Simulation summary

| Crystal | Space group | Method | Remark | Result |
|---|---|---|---|---|
| TiIr₂Al | Fm3̄m, no. 225 | HSE06 | - | cell volume V 226.9 Å³; number of atoms in the cell 16; volume per atom 14.18 Å³ |
| zinc-blende GaP | - | GFN1-xTB (tight binding) | - | cell volume V (Z = 4) 180.2 Å³; volume per atom 22.53 Å³ |
| Pt₂GeSn | Fdd2, no. 43 | PET-OMat-S (machine-learned potential) | - | cell volume V 1224 Å³; number of formula units Z 16 |
| TiMoN₂ | P6̄m2, no. 187 | RPBE | - | cell volume V 39.87 Å³; number of formula units Z 1; volume per atom 9.969 Å³ |
| TiAuAl | Cmcm, no. 63 | SevenNet-0 (machine-learned potential) | - | cell volume V 197.4 Å³; number of atoms in the cell 12; volume per atom 16.45 Å³ |
| Cu₂In₃GaTe₈ | F222, no. 22 | MACE-MPA-0 (machine-learned potential) | doubtful: it relaxed to a cell whose proportions differ from the given one's by over 8% | cell volume V 1847 Å³; number of atoms in the cell 56 |
| TeI₂ | C2/m, no. 12 | r2SCAN+rVV10 | - | cell volume V 238.3 Å³; number of atoms in the cell 6; volume per atom 39.71 Å³ |
| HfW2O8 | P213 | r2SCAN | - | cell volume V 771.3 Å³; number of atoms in the cell 44; volume per atom 17.53 Å³ |
| NbNi₃ | R3̄m, no. 166 | r2SCAN | - | cell volume V (hexagonal axes, 36 atoms) 434.5 Å³; volume per atom 12.07 Å³ |
| Cs2K2Mg4SbAs3 | I4mm | r2SCANh | - | cell volume V 739.0 Å³; number of formula units Z 2; volume per atom 30.79 Å³ |
| TiAgAuIn | I4̄m2, no. 119 | r2SCAN | - | cell volume V 144.5 Å³; number of formula units Z 2 |
| CoPdNi | I4mm, no. 107 | PET-OMat-S (machine-learned potential) | - | cell volume V (Z = 2) 74.59 Å³ |
| Tl₃SbS₃ | R3m, no. 160 | r2SCAN+rVV10 | - | cell volume V (hexagonal axes) 586.1 Å³; number of formula units Z 3; volume per atom 27.91 Å³ |
| ZnRh₂Ga | Fm3̄m, no. 225 | MACE-MPA-0 (machine-learned potential) | - | cell volume V 221.4 Å³; number of formula units Z 4; volume per atom 13.84 Å³ |
| Al₇P₄As₃ | R3, no. 146 | r2SCAN | - | cell volume V (hexagonal axes) 903.4 Å³; number of formula units Z 3 |
| Rb₂Sb₃ | Fmmm, no. 69 | r2SCAN+rVV10 | - | cell volume V 1662 Å³; number of formula units Z 8 |
| MoCr2Ge6 | C222 | MACE-MPA-0 (machine-learned potential) | - | cell volume V 271.4 Å³; number of atoms in the cell 18 |
| V₃Mo₃Si₂ | R32, no. 155 | HSE06 | - | cell volume V (hexagonal axes) 322.1 Å³; number of atoms in the cell 24; volume per atom 13.42 Å³ |
| CdIn2SnO6 | P-6m2 | SevenNet-l3i5 (machine-learned potential) | - | cell volume V (Z = 1) 142.6 Å³; volume per atom 14.26 Å³ |
| La₁₆MnIr₁₅O₄₈ | P1̄, no. 2 | r2SCAN | - | cell volume V 1016 Å³; number of atoms in the cell 80 |
| β-Na₃SbS₄ | - | r2SCAN | - | cell volume V (Z = 2) 368.7 Å³; volume per atom 23.04 Å³ |
| ZrNi2Si2 | I4/mmm | LDA | - | cell volume V (Z = 2) 131.0 Å³ |
| HfZrGe₂As₂ | P4mm, no. 99 | WC | - | cell volume V (6 atoms) 110.0 Å³; volume per atom 18.34 Å³ |
| Na₄OCl₂ | I4/mmm, no. 139 | r2SCAN | - | cell volume V 274.8 Å³; number of formula units Z 2 |
| TmMnB4 | Pbam | r2SCAN | - | cell volume V 225.4 Å³; number of atoms in the cell 24 |
| Hf₄Te₅S | C2/m, no. 12 | PBEsol | - | cell volume V (20 atoms) 493.6 Å³ |
| Ga₂TeS | C2/m, no. 12 | PET-OMat-S+D3(BJ) (machine-learned potential) | - | cell volume V 419.8 Å³; number of atoms in the cell 16 |
| L11 NiCu | R-3m | EAM (force field) | - | cell volume V (hexagonal axes) 67.95 Å³; number of formula units Z 3 |
| SrTeSO₆ | R3, no. 146 | rVV10 | - | cell volume V (hexagonal axes) 578.6 Å³; number of atoms in the cell 27; volume per atom 21.43 Å³ |
| Mn12O5F19 | P1 | r2SCAN+U | - | cell volume V 434.2 Å³; number of atoms in the cell 36 |
| BiWAsO₆ | Pc, no. 7 | r2SCAN | - | cell volume V 247.5 Å³; number of formula units Z 2 |
| GaSnSbSe₅ | P6₃mc, no. 186 | r2SCAN+rVV10 | - | cell volume V 415.5 Å³; number of atoms in the cell 16 |